First-principles data

Q: What does DFT (PBEsol) give for InAsO₄ in I4₁/amd, no. 141?
A: The lowest optical phonon at the zone centre (negative if imaginary) is 60.02 cm⁻¹, the mean electronic relative permittivity is 4.136, the long-wavelength refractive index (mean over directions) is 2.034 and the birefringence (extraordinary less ordinary index) is 0.147.

Q: What does DFT (PBEsol) give for anticotunnite Li₂O (+3% (100) biaxial strain, out-of-plane dimension fixed)?
A: The hole mass (harmonic mean over directions) is 1.519 m_e, the energy relative to the unstrained cell is 5.886 meV/atom and the mean in-plane stress, positive in tension is 4.498 GPa.

Task: estimate the HSE06 hybrid DFT result for Ca2MgS3 in P-3m1.
Answer: computed least direct gap 4.44 eV and computed band gap with spin-orbit coupling 3.56 eV

Task: estimate the r2SCAN+rVV10 result for Se(101̄0) with a TaNi₃(001) overlayer (remark: this method failed a lab check: work of separation).
Answer: work of separation 3.02 J/m²